First-principles data

PBE+D3 gives YPtSb (yttrium platinum antimonide) in F-43m, no. 216 a unit cell volume (12 atoms) of 279.6 Å³ and a volume per atom of 23.30 Å³.

PBEsol gives PtCu2 in C2/m, no. 12 a unit cell volume (12 atoms) of 152.1 Å³.

r²SCAN+rVV10 gives Ba2MgPd2Al in Ibam, no. 72 a cell volume of 661.2 Å³ and a number of atoms in the cell of 24.

PET-OMat-S (machine-learned potential) gives HfNbPd in P4/nmm, no. 129 a cell volume of 110.2 Å³ and a number of atoms in the cell of 6.

PBEsol gives Ga5Sb2AsSe3 in Pmm2, no. 25 a unit cell volume (11 atoms) of 291.5 Å³.

r²SCAN+U predicts that BaMgVF6 in P21, no. 4 has a unit cell volume (Z = 2) of 248.0 Å³ and a volume per atom of 13.78 Å³.

r²SCAN+rVV10 predicts that Rb2AgU3Se8 in Cm, no. 8 has a cell volume of 946.7 Å³ and a number of atoms in the cell of 28.

HSE06 predicts that CsLaSe2 in R-3m has a volume of the conventional unit cell (hexagonal axes, 12 atoms) of 436.4 Å³.

PBEsol gives TiTa2Si6 in C222, no. 21 a unit-cell volume of 254.4 Å³ and a number of atoms in the cell of 18.

r2SCAN predicts that Pd8Al2Si in C2/m has a volume of the unit cell of 325.2 Å³, a number of atoms in the cell of 22 and a volume per atom of 14.78 Å³.

PBEsol predicts that MgZn2S3 in R3m has a unit-cell volume (hexagonal axes) of 365.4 Å³ and a number of formula units Z of 3.

SevenNet-l3i5+D3(BJ) (machine-learned potential) gives BaSrZr2O6 in Cmmm, no. 65 a unit cell volume of 294.2 Å³ and a number of formula units Z of 2.